compound; symmetry; case; functional; remark; result
α-trizinc diphosphate; -; electrons; r²SCAN + spin-orbit coupling; -; "(PF/τ)_max (300 K) 2.8 ×10¹⁰ W/(m K² s); (PF/τ)_max (600 K) 7.9 ×10¹⁰ W/(m K² s); (PF/τ)_max (900 K) 14 ×10¹⁰ W/(m K² s)"
Cu8Au4Ga; Pmm2; -; r²SCAN; -; "copper 3d density of states at the Fermi energy per eV per copper atom 0.089; gold 5d density of states at the Fermi energy per eV per gold atom 0.068; gallium 4s density of states at the Fermi energy per eV per gallium atom 0.11; gallium 4p density of states at the Fermi energy per eV per gallium atom 0.35"
epsilon-Cu3Sn; Cmcm; (130) surface, ending in half a plane of Cu2Sn2 over Cu3Sn, 4 Cu and Cu2Sn2; r²SCAN; -; surface energy 1.0 J/m2
Fe2Ni3Pd2; C2/m, monoclinic; -0.8% biaxial strain in the (001) plane; r²SCAN; -; magnetic moment 1.3 μ_B/atom
Mg5Ni4Sc9; P4/mmm, tetragonal; -; r²SCAN; -; "plasma frequency ωp 2.38 eV; root-mean-square Fermi velocity 2.40 ×10⁵ m/s; ρ·λ 22.8 ×10⁻¹⁶ Ω m²; smallest intraband plasma frequency 1.92 eV; largest intraband plasma frequency 3.11 eV; ρ × λ (best axis) 15.8 ×10⁻¹⁶ Ω m²"
LaPaSe2; R-3m, rhombohedral; -; r²SCAN; -; calculated band gap 0.0 eV
Ag2BiS4Sc; P2/m, monoclinic; electrons; r²SCAN + spin-orbit coupling; The undoped crystal's own electrons and holes change the coefficient by 10 μV/K or more up to 10¹⁸ per cm³ at 900 K, and the second set's often at heavier doping and lower temperature too. Those values hang on the gap, and on giving electrons and holes the same relaxation time. r2SCAN usually makes a gap too narrow. HSE06 gives these bands a gap of 1.15 eV; "(PF/τ)_max (300 K) 20 ×10¹⁰ W/(m K² s); (PF/τ)_max (600 K) 49 ×10¹⁰ W/(m K² s); (PF/τ)_max (900 K) 65 ×10¹⁰ W/(m K² s)"
Se5Zr; Cmcm, orthorhombic; electrons; r²SCAN + spin-orbit coupling; The undoped crystal's own electrons and holes change the coefficient by 10 μV/K or more up to 10¹⁸ per cm³ at 300 K, up to 10¹⁹ at 600 K and up to 10²⁰ at 900 K, and the second set's often at heavier doping and lower temperature too. Those values hang on the gap, and on giving electrons and holes the same relaxation time. r2SCAN usually makes a gap too narrow. HSE06 gives these bands a gap of 0.19 eV; "(PF/τ)_max (300 K) 18 ×10¹⁰ W/(m K² s); (PF/τ)_max (600 K) 46 ×10¹⁰ W/(m K² s); (PF/τ)_max (900 K) 69 ×10¹⁰ W/(m K² s)"
Au2GaAlSe4; I-4; -; r²SCAN+rVV10; -; calculated band gap 0.2 eV
Ni2Cu3Zn3; P-62m; -; r²SCAN; -; "plasma frequency ωp 5.99 eV; root-mean-square Fermi velocity 7.11 ×10⁵ m/s; ρ·λ 10.5 ×10⁻¹⁶ Ω m²; smallest intraband plasma frequency 5.83 eV; largest intraband plasma frequency 6.07 eV; ρ × λ (best axis) 9.40 ×10⁻¹⁶ Ω m²"
GaPdRuZr; I-4m2, tetragonal; -; r²SCAN; -; "abs(CQ) for Ru 25.0 MHz; Ru NQR frequency ν_NQR (highest line) 7.51 MHz; Vzz at the Pd nucleus 3.08 ×10²¹ V/m²; EFG asymmetry parameter η at the Pd site 0.00; abs(CQ) for Pd 49.1 MHz; Pd NQR frequency ν_NQR (highest line) 14.7 MHz"
GeO8S2; C2/m, monoclinic; -; rVV10; -; conduction-band effective mass 0.82 m_e
Li3Fe4Ir8Si; Pm-3m; -; r²SCAN; -; "crystallographic density Dx 14.72 g/cm3; energy relative to the most stable decomposition products 79 meV/atom; atomization energy per atom 5.59 eV/atom; total DOS at the Fermi energy 0.49 per eV per atom"
Ba3InRh2; P21/c, monoclinic; -; r²SCAN; -; maximum ρλ over the transport axes 89.7 ×10⁻¹⁶ Ω m²
(21-30)-oriented wurtzite cuprous hydride surface; -; CuH-terminated, with CuH beneath, from the bulk band edges; r²SCAN; -; surface ionization potential 4.6 eV
LaPt3Sn; I4mm, tetragonal; -; r²SCAN; -; total DOS at the Fermi energy calculated with SOC 0.51 per eV per atom
MoO5Si; C2/c, monoclinic; -; HSE06; -; "calculated smallest direct gap 3.78 eV; calculated fundamental gap including spin–orbit effects 3.70 eV; crystallographic density Dx 3.85 g/cm3; energy relative to the most stable decomposition products 214 meV/atom"
HfPdS6Zr; P1, triclinic; -1% biaxial strain in the (010) plane; HSEsol; -; calculated minimum direct band gap 1.516 eV
WSe2/PtSe2 van der Waals heterostructure; -; -; r²SCAN+rVV10 with HSE06 band edges; this method failed a lab check: barrier for holes; valence band offset (bottom layer relative to the top layer) -0.544 eV
HfO8Zr3; I-42m, tetragonal; Hf self-interstitial (Hf(i)); HSE06; further charges may be stable; "zero-phonon line energy E_ZPL for capture of a hole by the defect with charge +3 3.86 eV; mean energy of the phonons coupled to hole capture by a centre of charge +3 61 meV"
I4KMnNa; P21/m, monoclinic; -; r²SCAN+U+rVV10; -; "distance to the convex hull 43 meV/atom; crystallographic density Dx 3.83 g/cm3; formation energy E_f calculated with spin–orbit coupling (SOC) -1.209 eV/atom"
2H-moly disulfide; P63/mmc, hexagonal; Ti at the Mo position complexed with N at the S position (Ti(Mo)–N(S)); HSE06; -; "complex binding energy (Fermi energy at the valence band edge, energy cost of separating the pair) 0.14 eV; complex binding energy (Fermi energy at mid-gap, energy cost of separating the pair) -0.23 eV; complex binding energy (Fermi energy at the conduction band edge, energy cost of separating the pair) -1.10 eV; complex binding energy (neutral pair from neutral constituents, energy cost of separating the pair) 0.14 eV"
BiI6InNa2; R3, rhombohedral; -; PBEsol; -; V/N 40 Å³/atom
CsCuNd2Se4; Cmcm, orthorhombic; gap: HSE06, wavelength: 589, thickness: 500; r²SCAN; 4f levels left out; calculated EP at the smallest direct gap 0.00 eV